| compound | space group | functional | result |
|---|---|---|---|
| IrPdAs | P4/nmm | DFT (r2SCAN) | average Bader charge of Ir -0.32 e; average Bader charge of Pd 0.03 e; average Bader charge of As 0.29 e |
| Fr4RhO5 | I4 | DFT (r2SCAN) | average Bader charge of Fr 0.85 e; average Bader charge of Rh 1.83 e; average Bader charge of O -1.05 e |
| Sc2Rh5Ir | Pbam | DFT (r2SCAN) | average Bader charge of Sc 1.62 e; average Bader charge of Rh -0.50 e; average Bader charge of Ir -0.72 e |
| TiTaB | Cmcm | DFT (r2SCAN) | average Bader charge of Ti 0.75 e; average Bader charge of Ta 0.42 e; average Bader charge of B -1.17 e |
| C20H16N4O16Yb2 | P-1 | r2SCAN+rVV10 | average Bader charge of N -1.31 e; average Bader charge of H 0.42 e; average Bader charge of Yb 2.27 e; average Bader charge of C 0.72 e; average Bader charge of O -1.28 e |
| BiCuSe2 | Pnma | r2SCAN+rVV10 | average Bader charge of Bi 0.98 e; average Bader charge of Cu 0.43 e; average Bader charge of Se -0.70 e |
| BaSr3Pd | Pm-3m | DFT (r2SCAN) | average Bader charge of Pd -2.56 e |
| Pd3Pt2Ga2 | C2/m | DFT (r2SCAN) | average Bader charge of Pd -0.13 e; average Bader charge of Pt -0.63 e; average Bader charge of Ga 0.83 e |
| CaLaAuTe3 | Cmcm | r2SCAN+rVV10 | average Bader charge of Ca 1.50 e; average Bader charge of La 1.72 e; average Bader charge of Au -0.48 e; average Bader charge of Te -0.91 e |
| caesium guanidinate | Pnma | r2SCAN+rVV10 | average Bader charge of Cs 0.84 e; average Bader charge of C 1.58 e; average Bader charge of N -1.35 e; average Bader charge of H 0.40 e |
| AuSnGeTe3 | P21/m | r2SCAN+rVV10 | average Bader charge of Au -0.26 e; average Bader charge of Sn 0.72 e; average Bader charge of Ge 0.43 e; average Bader charge of Te -0.29 e |
| Al2SiO5 | Pnnm | DFT (r2SCAN) | average Bader charge of Al 2.60 e; average Bader charge of Si 3.33 e; average Bader charge of O -1.70 e |
| Fe4NiRh5 | P4/mmm | DFT (r2SCAN) | average Bader charge of Fe 0.69 e; average Bader charge of Ni 0.19 e; average Bader charge of Rh -0.59 e |
| Mo3Rh2Pt2 | P-1 | DFT (r2SCAN) | average Bader charge of Mo 0.78 e; average Bader charge of Rh -0.37 e; average Bader charge of Pt -0.80 e |
| CoS2O6F2 | P-3 | r2SCAN+U+rVV10 | average Bader charge of Co 1.55 e; average Bader charge of S 4.11 e; average Bader charge of O -1.39 e; average Bader charge of F -0.72 e |
| Ca3Mg2Fe(CO3)6 | P-1 | r2SCAN+U | average Bader charge of Ca 1.67 e; average Bader charge of Mg 1.78 e; average Bader charge of Fe 1.56 e; average Bader charge of C 2.38 e; average Bader charge of O -1.36 e |
| LaYPt | P4/nmm | DFT (r2SCAN) | average Bader charge of La 1.10 e; average Bader charge of Y 1.51 e; average Bader charge of Pt -2.61 e |
| ZnMnSiO4 | Cmcm | r2SCAN+U | average Bader charge of Zn 1.33 e; average Bader charge of Mn 1.58 e; average Bader charge of Si 3.30 e; average Bader charge of O -1.55 e |
| Rb2Pd3S4 | Fddd | DFT (r2SCAN) | average Bader charge of Rb 0.83 e; average Bader charge of Pd 0.27 e; average Bader charge of S -0.62 e |
| C11H16O8 | P21 | r2SCAN+rVV10 | average Bader charge of C 0.54 e; average Bader charge of H 0.21 e; average Bader charge of O -1.18 e |
| MoPd2Ge3 | Pmc21 | DFT (r2SCAN) | average Bader charge of Mo 0.50 e; average Bader charge of Pd -0.40 e; average Bader charge of Ge 0.10 e |
| DyCo2B2 | I4/mmm | DFT (r2SCAN) | average Bader charge of Dy 1.67 e; average Bader charge of Co -0.21 e; average Bader charge of B -0.62 e |
| Pt6Zn5Si | Immm | DFT (r2SCAN) | average Bader charge of Pt -0.75 e; average Bader charge of Zn 0.65 e; average Bader charge of Si 1.26 e |
| Cu8Zn3Si | P1 | DFT (r2SCAN) | average Bader charge of Cu -0.08 e; average Bader charge of Zn 0.22 e; average Bader charge of Si -0.02 e |
| Th6C3N2H | C2/m | DFT (r2SCAN) | average Bader charge of Th 1.83 e; average Bader charge of C -2.14 e; average Bader charge of N -1.91 e; average Bader charge of H -0.75 e |
| Zr3Tc | Immm | DFT (r2SCAN) | average Bader charge of Zr 0.71 e; average Bader charge of Tc -2.13 e |
| Y3Pd2Ag3 | P-62m | DFT (r2SCAN) | average Bader charge of Y 1.71 e; average Bader charge of Pd -1.47 e; average Bader charge of Ag -0.73 e |
| BaVN3 | Cmcm | DFT (r2SCAN) | average Bader charge of Ba 1.50 e; average Bader charge of V 1.83 e; average Bader charge of N -1.11 e |
| C4H5N5O4 | Pc | r2SCAN+rVV10 | average Bader charge of C 0.72 e; average Bader charge of H 0.26 e; average Bader charge of O -0.51 e; average Bader charge of N -0.42 e |
| Ti3Al5 | P4/mmm | DFT (r2SCAN) | average Bader charge of Ti 0.80 e; average Bader charge of Al -0.48 e |
| SrCa2Si3O9 | P-1 | DFT (r2SCAN) | average Bader charge of Sr 1.68 e; average Bader charge of Ca 1.65 e; average Bader charge of Si 3.30 e; average Bader charge of O -1.65 e |
| Ti2TaAu | P4/mmm | DFT (r2SCAN) | average Bader charge of Ti 1.11 e; average Bader charge of Ta -0.72 e; average Bader charge of Au -1.50 e |